{"formula": "TaW2Mo", "sg": "Immm", "xc": "r2SCAN meta-GGA", "Ta 5d orbital occupancy per atom": 3.9, "tantalum 5d band centre (filled states only, Fermi level at zero) [eV]": -2.54, "W 5d orbital occupancy per atom": 4.9, "tungsten 5d band centre (filled states only, Fermi level at zero) [eV]": -2.69, "Mo 4d orbital occupancy per atom": 5.3, "molybdenum 4d band centre (filled states only, Fermi level at zero) [eV]": -2.58}
{"formula": "RhIrO4", "sg": "Cmmm", "xc": "r2SCAN meta-GGA", "Rh 4d orbital occupancy per atom": 7.1, "rhodium 4d band centre (filled states only, Fermi level at zero) [eV]": -3.38, "Ir 5d orbital occupancy per atom": 6.6, "iridium 5d band centre (filled states only, Fermi level at zero) [eV]": -4.13, "O 2p orbital occupancy per atom": 4.8, "oxygen 2p band centre (filled states only, Fermi level at zero) [eV]": -5.13}
{"formula": "Ti5AlGe3", "sg": "P63/mcm", "xc": "r2SCAN meta-GGA", "Al 3p orbital occupancy per atom": 2.2, "aluminum 3p band centre (filled states only, Fermi level at zero) [eV]": -3.53}
{"formula": "AuScSnTe3 (gold scandium tin telluride)", "sg": "Cmcm, no. 63", "xc": "r2SCAN+rVV10", "Sn 5p orbital occupancy per atom": 1.9, "Te 5s orbital occupancy per atom": 1.8, "tellurium 5s band centre (filled states only, Fermi level at zero) [eV]": -11.68, "Te 5p orbital occupancy per atom": 4.5, "tellurium 5p band centre (filled states only, Fermi level at zero) [eV]": -3.14}
{"formula": "KYTe2", "sg": "R-3m", "xc": "r2SCAN+rVV10", "K 3p orbital occupancy per atom": 6.0, "VBM-referenced center of mass of the occupied K 3p partial DOS [eV]": -13.78, "Y 4d orbital occupancy per atom": 1.8, "Te 5s orbital occupancy per atom": 1.7, "VBM-referenced center of mass of the occupied Te 5s partial DOS [eV]": -10.13, "Te 5p orbital occupancy per atom": 4.9}
{"formula": "Li4Al3Ge3O12I sodalite", "xc": "r2SCAN meta-GGA", "Al 3p orbital occupancy per atom": 0.7, "VBM-referenced center of mass of the occupied Al 3p partial DOS [eV]": -4.02, "Ge 4s orbital occupancy per atom": 0.5, "VBM-referenced center of mass of the occupied Ge 4s partial DOS [eV]": -7.84, "Ge 4p orbital occupancy per atom": 1.0, "VBM-referenced center of mass of the occupied Ge 4p partial DOS [eV]": -4.80}
{"formula": "TiRhP (titanium rhodium phosphide)", "sg": "Pnma, no. 62", "xc": "r2SCAN meta-GGA", "Ti 3d orbital occupancy per atom": 3.0, "titanium 3d band centre (filled states only, Fermi level at zero) [eV]": -2.31, "Rh 4d orbital occupancy per atom": 8.2, "rhodium 4d band centre (filled states only, Fermi level at zero) [eV]": -3.51, "P 3p orbital occupancy per atom": 3.7, "phosphorus 3p band centre (filled states only, Fermi level at zero) [eV]": -5.17}
{"formula": "Sc-Pt-Sn compound ScPt2Sn", "sg": "Pmmn, no. 59", "xc": "r2SCAN meta-GGA", "Sc 3d orbital occupancy per atom": 1.9, "scandium 3d band centre (filled states only, Fermi level at zero) [eV]": -2.98, "Pt 5d orbital occupancy per atom": 9.0, "platinum 5d band centre (filled states only, Fermi level at zero) [eV]": -3.71, "Sn 5s orbital occupancy per atom": 1.4, "tin 5s band centre (filled states only, Fermi level at zero) [eV]": -8.44}
{"formula": "NaCd2F5 (sodium cadmium fluoride)", "sg": "Cmcm, no. 63", "xc": "r2SCAN meta-GGA", "Cd 4d orbital occupancy per atom": 10, "VBM-referenced center of mass of the occupied Cd 4d partial DOS [eV]": -4.90, "F 2p orbital occupancy per atom": 5.8, "VBM-referenced center of mass of the occupied F 2p partial DOS [eV]": -1.68}
{"formula": "Mg-Ga-Al compound Mg3Ga9Al2", "sg": "Immm, no. 71", "xc": "r2SCAN meta-GGA", "Ga 4s orbital occupancy per atom": 1.2, "gallium 4s band centre (filled states only, Fermi level at zero) [eV]": -6.23, "Ga 4p orbital occupancy per atom": 2.3, "gallium 4p band centre (filled states only, Fermi level at zero) [eV]": -3.90, "Al 3p orbital occupancy per atom": 2.1, "aluminum 3p band centre (filled states only, Fermi level at zero) [eV]": -4.63}
{"formula": "RbNp2F8 (rubidium neptunium fluoride)", "sg": "C2/m, no. 12", "xc": "r2SCAN+U", "Rb 4p orbital occupancy per atom": 6.0, "VBM-referenced center of mass of the occupied Rb 4p partial DOS [eV]": -10.28, "Np 6d orbital occupancy per atom": 1.0, "VBM-referenced center of mass of the occupied Np 6d partial DOS [eV]": -6.34, "Np 5f orbital occupancy per atom": 3.8, "VBM-referenced center of mass of the occupied Np 5f partial DOS [eV]": -1.36}
{"formula": "CaCdMnF6 (calcium cadmium manganese fluoride)", "sg": "P4_2nm, no. 102", "xc": "r2SCAN+U", "Cd 4d orbital occupancy per atom": 10, "VBM-referenced center of mass of the occupied Cd 4d partial DOS [eV]": -6.95, "Mn 3d orbital occupancy per atom": 5.1, "VBM-referenced center of mass of the occupied Mn 3d partial DOS [eV]": -1.65, "F 2p orbital occupancy per atom": 5.8, "VBM-referenced center of mass of the occupied F 2p partial DOS [eV]": -4.03}
{"formula": "Au-Zn compound Au3Zn", "sg": "Cmce, no. 64", "xc": "r2SCAN meta-GGA", "Au 5d orbital occupancy per atom": 9.8, "gold 5d band centre (filled states only, Fermi level at zero) [eV]": -4.75, "Zn 3d orbital occupancy per atom": 10, "zinc 3d band centre (filled states only, Fermi level at zero) [eV]": -7.78}
{"formula": "Ni6SbTe2", "sg": "I4mm, no. 107", "xc": "r2SCAN meta-GGA", "Ni 3d orbital occupancy per atom": 8.9, "nickel 3d band centre (filled states only, Fermi level at zero) [eV]": -1.95, "Sb 5s orbital occupancy per atom": 1.6, "antimony 5s band centre (filled states only, Fermi level at zero) [eV]": -11.19, "Sb 5p orbital occupancy per atom": 3.6, "antimony 5p band centre (filled states only, Fermi level at zero) [eV]": -5.35}
{"formula": "Ca3PdGa3Si2 (calcium palladium gallium silicide)", "sg": "P-62m, no. 189", "xc": "r2SCAN meta-GGA", "Si 3p orbital occupancy per atom": 3.5, "silicon 3p band centre (filled states only, Fermi level at zero) [eV]": -2.14}
{"formula": "Sr2YZrAs4 (strontium yttrium zirconium arsenide)", "sg": "P2/m, no. 10", "xc": "r2SCAN+rVV10", "Y 4d orbital occupancy per atom": 2.0, "Zr 4d orbital occupancy per atom": 2.7, "As 4s orbital occupancy per atom": 1.7, "arsenic 4s band centre (filled states only, Fermi level at zero) [eV]": -9.68, "As 4p orbital occupancy per atom": 4.2, "arsenic 4p band centre (filled states only, Fermi level at zero) [eV]": -1.56}